{"compound": "orthorhombic Lu₂SrO₄", "space_group": "Pnma", "system": "for T = 300 K", "method": "r²SCAN", "κ_L [W/m·K]": 6.1, "monoisotopic lattice thermal conductivity [W/m·K]": 6.1, "κ_lat (grain size 100 nm) [W/m·K]": 4.2, "thermal diffusivity of the lattice [mm²/s]": 2.4, "constant-volume volumetric heat capacity ρc_v [MJ/(m³ K)]": 2.49, "heat-capacity-weighted relative anharmonic linewidth (% of phonon frequency)": 2.2}
{"compound": "MnTi(BO3)2", "space_group": "R-3", "system": "at 300 K", "method": "r²SCAN+U", "κ_L [W/m·K]": 9.4, "monoisotopic lattice thermal conductivity [W/m·K]": 9.5, "κ_lat (grain size 100 nm) [W/m·K]": 6.6, "thermal diffusivity of the lattice [mm²/s]": 3.4, "constant-volume volumetric heat capacity ρc_v [MJ/(m³ K)]": 2.72, "heat-capacity-weighted relative anharmonic linewidth (% of phonon frequency)": 1.3}
{"compound": "Ba2ZnHfS5", "space_group": "Cmc21", "system": "at 600 K", "method": "r²SCAN+rVV10", "κ_L,a [W/m·K]": 1.6, "LTC along the b-axis [W/m·K]": 0.57, "c-axis lattice thermal conductivity [W/m·K]": 0.73}
{"compound": "tetragonal ordered Cd₀.₂Zn₀.₈Se", "space_group": "I4̄m2", "system": "for T = 300 K", "method": "r²SCAN", "κ_L [W/m·K]": 7.5, "monoisotopic lattice thermal conductivity [W/m·K]": 7.8, "κ_lat (grain size 100 nm) [W/m·K]": 3.9, "thermal diffusivity of the lattice [mm²/s]": 4.5, "constant-volume volumetric heat capacity ρc_v [MJ/(m³ K)]": 1.65, "heat-capacity-weighted relative anharmonic linewidth (% of phonon frequency)": 1.3}
{"compound": "orthorhombic ordered Mg₀.₅Zn₀.₅V₂O₅", "space_group": "Amm2", "system": "for T = 600 K", "method": "r²SCAN+U", "κ_L [W/m·K]": 2.3, "monoisotopic lattice thermal conductivity [W/m·K]": 2.3, "κ_lat (grain size 100 nm) [W/m·K]": 2.1, "thermal diffusivity of the lattice [mm²/s]": 0.77, "constant-volume volumetric heat capacity ρc_v [MJ/(m³ K)]": 2.97, "heat-capacity-weighted relative anharmonic linewidth (% of phonon frequency)": 7.4}
{"compound": "tetragonal ordered CdGe₀.₅Si₀.₅As₂", "space_group": "I4̄", "system": "for T = 600 K", "method": "r²SCAN+rVV10", "κ_L [W/m·K]": 3.0, "monoisotopic lattice thermal conductivity [W/m·K]": 3.0, "κ_lat (grain size 100 nm) [W/m·K]": 1.6, "thermal diffusivity of the lattice [mm²/s]": 1.8, "constant-volume volumetric heat capacity ρc_v [MJ/(m³ K)]": 1.67, "heat-capacity-weighted relative anharmonic linewidth (% of phonon frequency)": 2.8}
{"compound": "IrTaO4", "space_group": "I41md", "system": "at 600 K", "method": "r²SCAN", "κ_L,a [W/m·K]": 6.8, "LTC along the b-axis [W/m·K]": 6.8, "c-axis lattice thermal conductivity [W/m·K]": 5.8}
{"compound": "hexagonal UPr₃O₆Cl₃", "space_group": "P6₃/m", "system": "for T = 300 K", "method": "r²SCAN", "κ_L,a [W/m·K]": 1.2, "LTC along the b-axis [W/m·K]": 1.2, "c-axis lattice thermal conductivity [W/m·K]": 2.8}
{"compound": "CoCO3", "space_group": "R-3c", "system": "at 600 K", "method": "r²SCAN+U", "κ_L [W/m·K]": 5.0, "monoisotopic lattice thermal conductivity [W/m·K]": 5.1, "κ_lat (grain size 100 nm) [W/m·K]": 4.3, "thermal diffusivity of the lattice [mm²/s]": 1.4, "constant-volume volumetric heat capacity ρc_v [MJ/(m³ K)]": 3.64, "heat-capacity-weighted relative anharmonic linewidth (% of phonon frequency)": 2.6}
{"compound": "orthorhombic Pt₂PdCaO₆", "space_group": "Cmmm", "system": "for T = 300 K", "method": "r²SCAN", "κ_L [W/m·K]": 45, "monoisotopic lattice thermal conductivity [W/m·K]": 46, "κ_lat (grain size 100 nm) [W/m·K]": 18, "thermal diffusivity of the lattice [mm²/s]": 17, "constant-volume volumetric heat capacity ρc_v [MJ/(m³ K)]": 2.58, "heat-capacity-weighted relative anharmonic linewidth (% of phonon frequency)": 0.54}
{"compound": "monoclinic CaAs₂", "space_group": "P2₁/m", "system": "for T = 300 K", "method": "r²SCAN", "κ_L [W/m·K]": 3.4, "monoisotopic lattice thermal conductivity [W/m·K]": 3.4, "κ_lat (grain size 100 nm) [W/m·K]": 2.4, "thermal diffusivity of the lattice [mm²/s]": 2.0, "constant-volume volumetric heat capacity ρc_v [MJ/(m³ K)]": 1.71, "heat-capacity-weighted relative anharmonic linewidth (% of phonon frequency)": 1.8}
{"compound": "trigonal PtCaTeO₆", "space_group": "P312", "system": "for T = 300 K", "method": "r²SCAN", "κ_L [W/m·K]": 15, "monoisotopic lattice thermal conductivity [W/m·K]": 15, "κ_lat (grain size 100 nm) [W/m·K]": 9.2, "thermal diffusivity of the lattice [mm²/s]": 6.4, "constant-volume volumetric heat capacity ρc_v [MJ/(m³ K)]": 2.31, "heat-capacity-weighted relative anharmonic linewidth (% of phonon frequency)": 0.68}
{"compound": "MnScIrO6", "space_group": "P-31c", "system": "at 300 K", "method": "r²SCAN+U", "remark": "metallic, and in good metals electrons carry most of the heat; the lattice part leaves out scattering by electrons, so may be too high", "κ_L,a [W/m·K]": 7.5, "LTC along the b-axis [W/m·K]": 7.5, "c-axis lattice thermal conductivity [W/m·K]": 6.1}
{"compound": "RbYS4", "space_group": "P4/nbm", "system": "at 300 K", "method": "r²SCAN", "κ_L,a [W/m·K]": 3.7, "LTC along the b-axis [W/m·K]": 3.7, "c-axis lattice thermal conductivity [W/m·K]": 1.5}
{"compound": "orthorhombic RuSi₂", "space_group": "Cmce", "system": "for T = 600 K", "method": "r²SCAN", "κ_L,a [W/m·K]": 10, "LTC along the b-axis [W/m·K]": 9.4, "c-axis lattice thermal conductivity [W/m·K]": 8.9}
{"compound": "vacancy-ordered double perovskite SnCs₂Cl₆", "space_group": "Fm3̄m", "system": "for T = 300 K", "method": "r²SCAN+rVV10", "κ_L [W/m·K]": 0.73, "monoisotopic lattice thermal conductivity [W/m·K]": 0.74, "κ_lat (grain size 100 nm) [W/m·K]": 0.63, "thermal diffusivity of the lattice [mm²/s]": 0.56, "constant-volume volumetric heat capacity ρc_v [MJ/(m³ K)]": 1.30, "heat-capacity-weighted relative anharmonic linewidth (% of phonon frequency)": 5.0}
{"compound": "SrSO3", "space_group": "P21/m", "system": "at 300 K", "method": "r²SCAN", "κ_L,a [W/m·K]": 3.0, "LTC along the b-axis [W/m·K]": 2.4, "c-axis lattice thermal conductivity [W/m·K]": 2.1}
{"compound": "hexagonal AuLa₃GeSe₇", "space_group": "P6₃", "system": "for T = 600 K", "method": "r²SCAN+rVV10", "κ_L [W/m·K]": 0.83, "monoisotopic lattice thermal conductivity [W/m·K]": 0.83, "κ_lat (grain size 100 nm) [W/m·K]": 0.68, "thermal diffusivity of the lattice [mm²/s]": 0.52, "constant-volume volumetric heat capacity ρc_v [MJ/(m³ K)]": 1.58, "heat-capacity-weighted relative anharmonic linewidth (% of phonon frequency)": 3.4}
{"compound": "BaRh(PO4)2", "space_group": "C2/m", "system": "at 300 K", "method": "r²SCAN", "κ_L,a [W/m·K]": 2.5, "LTC along the b-axis [W/m·K]": 3.6, "c-axis lattice thermal conductivity [W/m·K]": 1.6}
{"compound": "Cu3NbTe2Se2", "space_group": "Cmm2", "system": "at 300 K", "method": "r²SCAN+rVV10", "κ_L [W/m·K]": 5.4, "monoisotopic lattice thermal conductivity [W/m·K]": 5.5, "κ_lat (grain size 100 nm) [W/m·K]": 2.8, "thermal diffusivity of the lattice [mm²/s]": 3.3, "constant-volume volumetric heat capacity ρc_v [MJ/(m³ K)]": 1.64, "heat-capacity-weighted relative anharmonic linewidth (% of phonon frequency)": 1.2}
{"compound": "orthorhombic Mg₃SeS₂", "space_group": "Immm", "system": "for T = 600 K", "method": "r²SCAN", "κ_L,a [W/m·K]": 3.2, "LTC along the b-axis [W/m·K]": 3.1, "c-axis lattice thermal conductivity [W/m·K]": 2.7}
{"compound": "monoclinic YLiKF₅", "space_group": "P2₁/c", "system": "for T = 300 K", "method": "r²SCAN", "κ_L [W/m·K]": 2.0, "monoisotopic lattice thermal conductivity [W/m·K]": 2.0, "κ_lat (grain size 100 nm) [W/m·K]": 1.7, "thermal diffusivity of the lattice [mm²/s]": 0.75, "constant-volume volumetric heat capacity ρc_v [MJ/(m³ K)]": 2.63, "heat-capacity-weighted relative anharmonic linewidth (% of phonon frequency)": 4.2}
{"compound": "HIO3", "space_group": "P212121", "system": "at 300 K", "method": "r²SCAN+rVV10", "κ_L [W/m·K]": 2.2, "monoisotopic lattice thermal conductivity [W/m·K]": 2.2, "κ_lat (grain size 100 nm) [W/m·K]": 1.9, "thermal diffusivity of the lattice [mm²/s]": 0.94, "constant-volume volumetric heat capacity ρc_v [MJ/(m³ K)]": 2.31}
{"compound": "YCu3(OH)6Cl3", "space_group": "P-3m1", "system": "at 300 K", "method": "r²SCAN", "κ_L,a [W/m·K]": 2.7, "LTC along the b-axis [W/m·K]": 2.7}
{"compound": "CaP2S6", "space_group": "C2/c", "system": "at 300 K", "method": "r²SCAN", "κ_L,a [W/m·K]": 0.87, "LTC along the b-axis [W/m·K]": 0.84, "c-axis lattice thermal conductivity [W/m·K]": 1.7}
{"compound": "Y2CoPdO6", "space_group": "P21/c", "system": "at 600 K", "method": "r²SCAN+U", "κ_L,a [W/m·K]": 2.8, "LTC along the b-axis [W/m·K]": 3.2, "c-axis lattice thermal conductivity [W/m·K]": 2.7}
{"compound": "monoclinic NbBr₄", "space_group": "C2/m", "system": "for T = 600 K", "method": "r²SCAN+rVV10", "κ_L [W/m·K]": 0.89, "monoisotopic lattice thermal conductivity [W/m·K]": 0.89, "κ_lat (grain size 100 nm) [W/m·K]": 0.80, "thermal diffusivity of the lattice [mm²/s]": 0.62, "constant-volume volumetric heat capacity ρc_v [MJ/(m³ K)]": 1.43, "heat-capacity-weighted relative anharmonic linewidth (% of phonon frequency)": 5.2}
{"compound": "tetragonal LuAsO₄", "space_group": "I4₁/amd", "system": "for T = 300 K", "method": "r²SCAN", "κ_L [W/m·K]": 11, "monoisotopic lattice thermal conductivity [W/m·K]": 11, "κ_lat (grain size 100 nm) [W/m·K]": 6.4, "thermal diffusivity of the lattice [mm²/s]": 4.4, "constant-volume volumetric heat capacity ρc_v [MJ/(m³ K)]": 2.42, "heat-capacity-weighted relative anharmonic linewidth (% of phonon frequency)": 1.4}
{"compound": "tetragonal BeSiSb₂", "space_group": "I4̄2d", "system": "for T = 600 K", "method": "r²SCAN+rVV10", "κ_L [W/m·K]": 33, "monoisotopic lattice thermal conductivity [W/m·K]": 34, "κ_lat (grain size 100 nm) [W/m·K]": 13, "thermal diffusivity of the lattice [mm²/s]": 20, "constant-volume volumetric heat capacity ρc_v [MJ/(m³ K)]": 1.63, "heat-capacity-weighted relative anharmonic linewidth (% of phonon frequency)": 0.59}
{"compound": "triclinic HfNa₂Si₂O₇", "space_group": "P1̄", "system": "for T = 300 K", "method": "r²SCAN", "κ_L [W/m·K]": 2.0, "monoisotopic lattice thermal conductivity [W/m·K]": 2.1, "κ_lat (grain size 100 nm) [W/m·K]": 1.8, "thermal diffusivity of the lattice [mm²/s]": 0.86, "constant-volume volumetric heat capacity ρc_v [MJ/(m³ K)]": 2.37, "heat-capacity-weighted relative anharmonic linewidth (% of phonon frequency)": 3.8}
{"compound": "monoclinic Mg₂BiNa₃O₆", "space_group": "C2/m", "system": "for T = 300 K", "method": "r²SCAN", "κ_L,a [W/m·K]": 7.1, "LTC along the b-axis [W/m·K]": 6.5, "c-axis lattice thermal conductivity [W/m·K]": 4.8}
{"compound": "cubic Rh₅InS₈", "space_group": "F4̄3m", "system": "for T = 600 K", "method": "r²SCAN", "κ_L [W/m·K]": 2.1, "monoisotopic lattice thermal conductivity [W/m·K]": 2.1, "κ_lat (grain size 100 nm) [W/m·K]": 1.7, "thermal diffusivity of the lattice [mm²/s]": 0.94, "constant-volume volumetric heat capacity ρc_v [MJ/(m³ K)]": 2.22, "heat-capacity-weighted relative anharmonic linewidth (% of phonon frequency)": 2.2}